MoVTa (space group Imma, orthorhombic)
functional: HSE06
atomic volume: 15.8 Å³ per atom

Mg2GaCrN4 (space group Pmn21)
functional: r2SCAN
atomic volume: 11.7 Å³ per atom

Co₂Ni₂GePb (space group P4mm, tetragonal)
functional: PBEsol
atomic volume: 13.5 Å³ per atom

Al₃GaIn₃P₇ (space group R3m, rhombohedral), +1% biaxial strain in the (0001) plane
functional: PBEsol
atomic volume: 22.8 Å³ per atom

In2AlGaN3P (space group Cm)
functional: r2SCAN
atomic volume: 15.3 Å³ per atom

CsYMgS3 (space group Cmcm)
functional: r2SCAN+rVV10
atomic volume: 27.9 Å³ per atom

MnMo₄Ta₅ (space group P4/mmm, tetragonal)
functional: r2SCAN
atomic volume: 16.2 Å³ per atom

In₂Cu₂PdCoZr₂ (space group P-4m2, tetragonal)
functional: r2SCAN
atomic volume: 16.6 Å³ per atom